Simulation summary

| formula | space group | method | result |
|---|---|---|---|
| orthorhombic Pd2GeSi | Pmn21, No. 31 | DFT (PBEsol) | cell volume V 121.5 Å³; number of atoms in the cell 8; volume per atom 15.18 Å³ |
| TiSiO4 | P2 | rigid-ion Morse (force field) | cell volume V (Z = 3) 279.6 Å³; volume per atom 15.54 Å³ |
| monoclinic SnGeSe2S2 | P2/m, No. 10 | optB88-vdW | unit cell volume 142.1 Å³; number of formula units Z 1 |
| Mg2Nb3B4O3 | P-3m1 | DFT (PBE) | unit cell volume (Z = 1) 118.0 Å³ |